Y-Ni-Zn compound Y3NiZn [No. 69]
functional: r²SCAN
unscreened Drude plasma energy: 2.65 eV
minimum unscreened plasma energy over polarizations: 2.04 eV
energy of the lowest plasmon mode: 12.68 eV
plasmonic FOM (−Re ε/Im ε) at 633 nm: 0.32
solar absorptance at zero transmittance: 41 %
visible transmittance T_vis at a film thickness of 10 nm: 30 %

Ba-Mg-Ag-Ga compound Ba2MgAg3Ga4 [No. 115]
functional: r²SCAN
unscreened Drude plasma energy: 4.25 eV
minimum unscreened plasma energy over polarizations: 3.12 eV
energy of the lowest plasmon mode: 10.77 eV
plasmonic FOM (−Re ε/Im ε) at 633 nm: 0.88
solar absorptance at zero transmittance: 33 %
visible transmittance T_vis at a film thickness of 10 nm: 36 %

U-Co-Sn compound UCoSn [No. 189]
functional: r²SCAN
unscreened Drude plasma energy: 1.95 eV
minimum unscreened plasma energy over polarizations: 1.64 eV
energy of the lowest plasmon mode: 15.32 eV
solar absorptance at zero transmittance: 46 %
visible transmittance T_vis at a film thickness of 10 nm: 17 %
hyperbolic bandwidth: 0.00 eV

strontium lanthanum iodide (SrLaI4) [No. 15]
functional: r²SCAN+rVV10
unscreened Drude plasma energy: 1.60 eV
minimum unscreened plasma energy over polarizations: 0.07 eV
energy of the lowest plasmon mode: 1.04 eV
interband absorption edge: 1.15 eV
transparency bandwidth above the plasmon resonance: 0.12 eV
solar absorptance at zero transmittance: 81 %

Mg-Ag-Au-In compound Mg5AgAu2In2 [No. 127]
functional: r²SCAN
unscreened Drude plasma energy: 5.99 eV
minimum unscreened plasma energy over polarizations: 5.82 eV
energy of the lowest plasmon mode: 9.82 eV
plasmonic FOM (−Re ε/Im ε) at 633 nm: 2.2
solar absorptance at zero transmittance: 14 %
visible transmittance T_vis at a film thickness of 10 nm: 23 %

hafnium platinum carbide (Hf3PtC) [No. 63]
functional: r²SCAN
unscreened Drude plasma energy: 2.97 eV
minimum unscreened plasma energy over polarizations: 1.73 eV
energy of the lowest plasmon mode: 16.15 eV
plasmonic FOM (−Re ε/Im ε) at 633 nm: 0.12
solar absorptance at zero transmittance: 45 %
visible transmittance T_vis at a film thickness of 10 nm: 28 %

Pd-In-Ga compound Pd2InGa5 [No. 71]
functional: r²SCAN
unscreened Drude plasma energy: 6.44 eV
minimum unscreened plasma energy over polarizations: 4.54 eV
energy of the lowest plasmon mode: 14.10 eV
plasmonic FOM (−Re ε/Im ε) at 633 nm: 0.61
solar absorptance at zero transmittance: 27 %
visible transmittance T_vis at a film thickness of 10 nm: 17 %

CaIr2GaGe [P4/nmm]
functional: r²SCAN
unscreened Drude plasma energy: 4.16 eV
minimum unscreened plasma energy over polarizations: 3.67 eV
energy of the lowest plasmon mode: 14.77 eV
solar absorptance at zero transmittance: 42 %
visible transmittance T_vis at a film thickness of 10 nm: 25 %
hyperbolic bandwidth: 0.00 eV

Sc-Rh-Ag compound Sc2RhAg [No. 225]
functional: r²SCAN
unscreened Drude plasma energy: 5.43 eV
energy of the lowest plasmon mode: 12.11 eV
plasmonic FOM (−Re ε/Im ε) at 633 nm: 0.23
solar absorptance at zero transmittance: 41 %
visible transmittance T_vis at a film thickness of 10 nm: 47 %
average imaginary part of the interband relative permittivity (800–2500 nm): 24

lutetium rhodium carbide (LuRh3C) [No. 221]
functional: r²SCAN
unscreened Drude plasma energy: 1.59 eV
energy of the lowest plasmon mode: 8.02 eV
solar absorptance at zero transmittance: 47 %
visible transmittance T_vis at a film thickness of 10 nm: 15 %
average imaginary part of the interband relative permittivity (800–2500 nm): 27

Mn-Ni-Ir-Al compound MnNiIrAl [No. 216]
functional: r²SCAN
unscreened Drude plasma energy: 5.10 eV
energy of the lowest plasmon mode: 19.39 eV
plasmonic FOM (−Re ε/Im ε) at 633 nm: 0.09
solar absorptance at zero transmittance: 45 %
visible transmittance T_vis at a film thickness of 10 nm: 28 %
average imaginary part of the interband relative permittivity (800–2500 nm): 22

Mg-In-Ga compound Mg3In2Ga [No. 65]
functional: r²SCAN
unscreened Drude plasma energy: 9.09 eV
minimum unscreened plasma energy over polarizations: 8.41 eV
energy of the lowest plasmon mode: 11.97 eV
plasmonic FOM (−Re ε/Im ε) at 633 nm: 0.57
solar absorptance at zero transmittance: 17 %
visible transmittance T_vis at a film thickness of 10 nm: 12 %